compound; symmetry; theory; result
Cs2SiAs2; Ibam; r2SCAN+rVV10; "conventional cell volume 699.0 Å³; number of atoms in the cell 20"
orthorhombic As₂Se₃; Pnma; r2SCAN+D3(BJ); conventional cell volume (20 atoms) 496.3 Å³
tetragonal Ta₂CrB₂; P4/mbm; r²SCAN; "conventional cell volume 112.8 Å³; number of atoms in the cell 10"
c-Zr3N4; I-43d; RPBE; "conventional cell volume (28 atoms) 319.5 Å³; volume per atom 11.41 Å³"
trigonal Sb₄Se₄BrCl₃; P3m1; rVV10; "conventional cell volume 349.8 Å³; number of formula units Z 1; volume per atom 29.15 Å³"
defect chalcopyrite CoGa₂S₄; -; r²SCAN; conventional cell volume (Z = 2) 289.4 Å³
rhombohedral ordered CdSe₀.₅Te₀.₅; R3m; SevenNet-l3i5 (machine-learned potential); "conventional cell volume (hexagonal axes) 397.3 Å³; number of atoms in the cell 12; volume per atom 33.11 Å³"
AlTaO4; I-4m2; SevenNet-l3i5 (machine-learned potential); "conventional cell volume (Z = 2) 141.2 Å³; volume per atom 11.77 Å³"
BaLaTe2; R-3m; r2SCAN+D3(BJ); "conventional cell volume (hexagonal axes) 451.9 Å³; number of atoms in the cell 12"
rhombohedral ordered Rb₀.₅K₀.₅NbO₃; R3m; MACE-MPA-0 (machine-learned potential); "conventional cell volume (hexagonal axes, 30 atoms) 422.1 Å³; volume per atom 14.07 Å³"
PtIr3Ge2; P-6m2; PBEsol; "conventional cell volume (Z = 1) 86.56 Å³; volume per atom 14.43 Å³"
tetragonal Li₂HfTiAl₄; P4/mmm; r²SCAN; "conventional cell volume 128.0 Å³; number of formula units Z 1"
orthorhombic Sr₂CdAs₂; Cmc2₁; r²SCAN; conventional cell volume (20 atoms) 579.4 Å³
In4(P2S6)3; P21/c; vdW-DF-cx; "conventional cell volume (Z = 2) 1242 Å³; volume per atom 22.18 Å³"
Sc2TiSiO7; Cm; PBE; conventional cell volume (Z = 2) 276.5 Å³
rhombohedral In₅P₂As₃; R3m; LDA; "conventional cell volume (hexagonal axes) 801.8 Å³; number of formula units Z 3"
tetragonal PtNiAgAl₃; P4mm; AM05; "conventional cell volume 84.27 Å³; number of formula units Z 1"
Nb; -; PBE; "conventional cell volume (2 atoms) 36.23 Å³; volume per atom 18.11 Å³"
skippenite (Bi2TeSe2); R-3m; r2SCAN+D4; "conventional cell volume (hexagonal axes) 468.8 Å³; number of atoms in the cell 15"
orthorhombic CoPt₆Pd₅; Cmmm; PET-OMat-S (machine-learned potential); conventional cell volume (24 atoms) 362.7 Å³
cubic Tl₄SbBi₃; P4̄3m; PBEsol; "conventional cell volume 314.8 Å³; number of formula units Z 1"
KCd2InCl6; Fm-3m; r2SCAN+rVV10; conventional cell volume (Z = 4) 1094 Å³
Sn3Ge2S10; P-3m1; LDA; "conventional cell volume 308.6 Å³; number of atoms in the cell 15"
tetragonal ZrTiGe; I4/mmm; r²SCAN; conventional cell volume (12 atoms) 219.2 Å³
triclinic ordered ZnGePSb₀.₅As₀.₅; P1; PET-OMat-S (machine-learned potential); conventional cell volume (8 atoms) 186.2 Å³
Na3Tl3GeI8; R-3m; r2SCAN+rVV10; "conventional cell volume (hexagonal axes, 45 atoms) 1742 Å³; volume per atom 38.72 Å³"
cubic LiNbOsGe; F4̄3m; HSE06; conventional cell volume (16 atoms) 225.9 Å³
tetragonal Ag₆CdAl; P4/mmm; PBEsol; conventional cell volume (8 atoms) 134.2 Å³
tetragonal ordered GaSb₀.₄As₀.₆; I4̄m2; LDA; "conventional cell volume 487.5 Å³; number of atoms in the cell 20"
tetragonal SrCoSi; P4/nmm; PBEsol; "conventional cell volume 131.3 Å³; number of atoms in the cell 6"
tetragonal Fe₃Co₂Pt; P4/mmm; SevenNet-0 (machine-learned potential); conventional cell volume (Z = 1) 73.06 Å³
triclinic C₄H₉Br₂NO₂Pb₂; P1̄; r2SCAN+rVV10; "conventional cell volume 1034 Å³; number of atoms in the cell 80; volume per atom 12.93 Å³"